DFT results

We ran DFT (r2SCAN) on tetragonal CoRh4 (I4/m) and found that its unit-cell volume (Z = 2) is 133.3 Å³.
When Ag (Im-3m) is calculated with EAM (force field), the unit-cell volume is 34.39 Å³ and the number of atoms in the cell is 2.
We ran DFT (r2SCAN) on monoclinic Be31CrO32 (Cm) and found that its unit-cell volume is 933.1 Å³, its number of atoms in the cell is 128 and its volume per atom is 7.290 Å³.
When orthorhombic PbSeS (Pmn21) is calculated with DFT-PBEsol, the unit-cell volume is 173.8 Å³ and the number of atoms in the cell is 6.
When Bi2TiAlO6 (P4/mmm) is calculated with DFT (r2SCAN), the unit-cell volume (Z = 1) is 114.7 Å³.
We ran DFT (r2SCAN) on orthorhombic La2MnCuSi4 (Amm2) and found that its unit-cell volume is 308.1 Å³ and its number of formula units Z is 2.
When rhombohedral MgHg3ZnS5 (R3m) is calculated with HSE12s+SOC, the unit-cell volume (hexagonal axes, 30 atoms) is 715.4 Å³.
When KCdSbCl6 (P312) is calculated with optPBE-vdW, the unit-cell volume is 277.0 Å³ and the number of atoms in the cell is 9.
When monoclinic SnClF (P21/m) is calculated with r2SCAN+rVV10, the unit-cell volume is 135.5 Å³, the number of formula units Z is 2 and the volume per atom is 22.58 Å³.
When orthorhombic ZrTiSi2 (Amm2) is calculated with DFT (r2SCAN), the unit-cell volume is 130.4 Å³ and the number of formula units Z is 2.
When orthorhombic SrAl3Ga (Cmme) is calculated with PET-OMat-S (machine-learned potential), the unit-cell volume (Z = 4) is 445.8 Å³.
We ran DFT-PBEsol on orthorhombic SrMgHfTiO6 (Pmmm) and found that its unit-cell volume is 124.3 Å³, its number of formula units Z is 1 and its volume per atom is 12.43 Å³.
When orthorhombic WMo2Si6 (C222) is calculated with SevenNet-0 (machine-learned potential), the unit-cell volume (18 atoms) is 244.6 Å³.
We ran DFT (r2SCAN) on tetragonal HfZrZnGa (I-4m2) and found that its unit-cell volume is 145.1 Å³, its number of formula units Z is 2 and its volume per atom is 18.14 Å³.
We ran DFT-PBEsol on triclinic SrYF5 (P-1) and found that its unit-cell volume (7 atoms) is 116.9 Å³ and its volume per atom is 16.70 Å³.
We ran PET-OMat-S (machine-learned potential) on orthorhombic ScSn (Cmcm) and found that its unit-cell volume (Z = 4) is 192.0 Å³ and its volume per atom is 24.00 Å³.
When triclinic NiGeO2 (P1) is calculated with r2SCAN+U, the unit-cell volume is 100.5 Å³, the number of atoms in the cell is 8 and the volume per atom is 12.56 Å³.
When wurtzite CdSe (P63mc) is calculated with LAK, the unit-cell volume (4 atoms) is 121.9 Å³ and the volume per atom is 30.48 Å³.
We ran r2SCAN+rVV10 on orthorhombic CsGdAuTe3 (Cmcm) and found that its unit-cell volume is 841.4 Å³ and its number of atoms in the cell is 24.
When tetragonal Y5GaSe4 (I4/m) is calculated with DFT-PBEsol, the unit-cell volume (20 atoms) is 469.5 Å³.
When orthorhombic MgCu2GeTe2Se2 (Fmm2) is calculated with PET-OMAD-S (machine-learned potential), the unit-cell volume is 798.3 Å³, the number of atoms in the cell is 32 and the volume per atom is 24.95 Å³.
When monoclinic CuInSn2SiN4 (Pc) is calculated with r2SCAN+rVV10, the unit-cell volume is 270.9 Å³ and the number of atoms in the cell is 18.
When monoclinic RbTaSBr4 (C2) is calculated with vdW-DF3-opt2, the unit-cell volume is 423.4 Å³ and the number of formula units Z is 2.
When monoclinic Y4PAsBiSb (P2/m) is calculated with DFT (r2SCAN), the unit-cell volume (8 atoms) is 216.3 Å³.